When Sc4Pd3Pt2 (C2/m) is calculated with r2SCAN, the reflectance (λ = 450 nm) is 37 %, the reflectance (λ = 550 nm) is 44 %, the reflectance (λ = 633 nm) is 50 % and the reflectance (λ = 650 nm) is 51 %. When a substitutional Ta impurity at the Zr site (TaZr) in cubic Laves phase ZrCo2 (site fraction 1/8) is calculated with MS-B86bl, the electronic density of states near the Fermi level (within about 0.4 eV) is 1.227 states/eV per atom. When ZrNb2Mo (P4/mmm) is calculated with r2SCAN, the imaginary dielectric function ε2 (interband only) at 3 eV is 18 and the imaginary dielectric function ε2 (interband only) at 5 eV is 16. When the (100) MgCu4Sn-type YMgNi4 surface (2 Ni termination above Y and, on the other side, Mg termination above 2 Ni) is calculated with r2SCAN, the average surface energy is 1.90 J m-2 and the mean direction-averaged surface stress (tensile positive) is 1.4 N/m. We ran r2SCAN on Sr2Pd3Zn (P6_3/mmc) and found that its principal EFG component Vzz at the Sr site is -0.44 ×10²¹ V/m², its η of the EFG at Sr is 0.00, its unsigned quadrupole coupling constant (QCC) of Sr is 3.25 MHz, its maximum strontium nuclear quadrupole resonance (NQR) frequency is 0.542 MHz, its principal EFG component Vzz at the Pd site is -11.1 ×10²¹ V/m² and its η of the EFG at Pd is 0.39. When BaMg3Ag2 (C2/m) is calculated with r2SCAN, the minimum Mg–Ag interatomic distance is 2.76 Å, the Ag–Ag nearest-neighbor distance is 2.81 Å and the minimum Ba–Ag interatomic distance is 3.59 Å. When RbNa2Pu2O7 (Cmcm) is calculated with r2SCAN, the energy above the convex hull is 83 meV/atom, the cohesion energy is 4.97 eV atom⁻¹ and the density ρ is 6.65 g/cm3. When Sn3HfS3Se5 (P3m1) (+2% equibiaxial strain in (0001)) is calculated with HSE06, the calculated lowest direct band-gap energy E_dir is 1.761 eV and the median photon energy of the optical transitions is 5.182 eV. We ran PBEsol on Mg3VO4 (Cmmm) and found that its formation enthalpy is -2.53 eV atom⁻¹. We ran PBEsol on LaPdGaZn (R3m) and found that its lowest optical phonon frequency at Γ (imaginary shown as negative) is 71.63 cm-1, its phonon-limited in-plane resistivity ρab at 300 K is 46.13 μΩ·cm, its phonon contribution to the c-axis resistivity at 300 K is 107.7 μΩ·cm, its electron-phonon coupling constant λ is 1.057 and its electron mean free path (EMFP) at 300 K is 2.336 nm. When CsSrVBr6 (P312) is calculated with r2SCAN+U+rVV10, the magnetic moment is 0.22 μ_B/atom. We ran PBEsol on Al4PAs2Sb (I-4) and found that its lowest optical phonon frequency at Γ (imaginary shown as negative) is 87.84 cm-1.